Within DFT (r2SCAN), HfTiPd4Al2 (P-6m2, hexagonal) is found to have a states at Fermi level with spin-orbit coupling of 0.66 per eV per atom.

Within DFT (r2SCAN), TaNi2Ir (Amm2, orthorhombic) is found to have a formation energy of -0.5 eV/atom.

Within DFT (r2SCAN), V4ZnGeC2 (P-6m2, hexagonal) is found to have a states at the Fermi level per eV per atom of its element (V 3d) of 0.98, a states at the Fermi level per eV per atom of its element (Zn 3d) of 0.022, a states at the Fermi level per eV per atom of its element (Ge 4s) of 0.009, a states at the Fermi level per eV per atom of its element (Ge 4p) of 0.26 and a states at the Fermi level per eV per atom of its element (C 2p) of 0.039.

PrCu2Ge2 (I4/mmm, tetragonal) was studied in DFT (PBEsol), where its volume equals 17 Å³/atom.